Task: estimate the DFT (r2SCAN) result for Ca2LaCu2Zn2Si4 (space group #71).
Answer: mean Bader basin volume (Ca) 13.9 Å³, mean Bader basin volume (La) 21.6 Å³, mean Bader basin volume (Cu) 19.3 Å³, mean Bader basin volume (Zn) 16.1 Å³ and mean Bader basin volume (Si) 23.0 Å³

Q: What does r2SCAN+rVV10 give for CuMgCrTe3 (space group R3m) (remark: the magnetic order is undecided)?
A: The net moment is 0.5 μB/atom.